Calculations on ZrV3B4 [Pmm2] with r2SCAN yield an energy above the ground-state hull of 111 meV/atom, a crystal binding energy relative to isolated atoms of 6.34 eV per atom, a DOS at the Fermi level of 0.31 per eV per atom, a bare linear specific-heat coefficient γb of 5.84 mJ/(mol K²) and a ρ_calc of 5.88 g/cm3.